## S1 Se3 Zr2 [#31]
r2SCAN+rVV10 and r2SCAN results
strongest Raman line: 225 cm-1
strongest Raman line percent of area: 45
strongest Raman line efficiency: 5200 ×10⁻⁹ per cm per sr
total Raman efficiency: 11000 ×10⁻⁹ per cm per sr
mean electronic permittivity: 9.65